crystal & symmetry & system & functional & remark & result \\
\hline
VCu$_{8}$ & I4/mmm, no. 139 & - & HSE06 hybrid DFT & not the ground state & density of states within about 0.2 eV of the Fermi energy 0.284 states/eV per atom; near-E$_{F}$ spin polarization 2.07 %; largest local magnetic moment (spin contribution) 2.379 μB \\
Ti$_{2}$MnRh & Fm$\bar{3}$m, no. 225 & - & r2SCAN meta-GGA & - & formation enthalpy -0.5 eV atom⁻¹ \\
C$_{17}$H$_{10}$FN$_{3}$O$_{2}$ & P$\bar{1}$, no. 2 & at 1.5 GPa & rVV10 & - & distance from fluorine to the furthest atom in its first coordination sphere 1.379 Å; ΔV/V$_{0}$ -7.497 % \\
YRh$_{3}$ & P6$_{3}$/mmc, no. 194 & - & r2SCAN meta-GGA & - & shortest Rh–Rh distance 2.60 Å; Y–Rh nearest-neighbor distance 2.99 Å \\
C$_{10}$H$_{22}$N$_{4}$S$_{2}$ & P2$_{1}$/c, no. 14 & - & r2SCAN+rVV10 & - & H–N nearest-neighbor distance 1.06 Å; C–H nearest-neighbor distance 1.09 Å; C–N nearest-neighbor distance 1.18 Å; C–S nearest-neighbor distance 1.62 Å \\
BaZn(BO$_{3}$)F & P$\bar{6}$, no. 174 & nitrogen on the oxygen site (NO) & r2SCAN with HSE06 band edges & - & PL band width W(300 K) for hole capture by the -1 state 0.71 eV \\
LaTaTe4 & Cmc21 & - & DFT (PBEsol) & doubtful: it relaxed to a cell whose proportions differ from the given one's by over 8% & cell volume per atom 31 Å^3/atom \\
ZrNi$_{6}$Ge$_{6}$ & P6/mmm, no. 191 & - & r2SCAN meta-GGA & - & electron occupation of the 4p subshell per germanium atom 2.9; Ge 4p-band center vs. E$_{F}$ (occupied states) -4.36 eV \\